Calculated properties

r2SCAN+D3(BJ) predicts that ordered Cs₁.₅Rb₀.₅CuAs₀.₅P₀.₅ (space group Pm, #6) (remark: doubtful: it includes the strain energy of another functional's geometry) has an alloy formation enthalpy from the Pm parent compounds Cs₃RbCu₂As₂ and Cs₃RbCu₂P₂ of -2.880 meV per atom.
r2SCAN+D3(BJ) predicts that LaAlTa₂O₈ (space group Imm2, #44) has an atomic volume of 13.1 Å3/atom.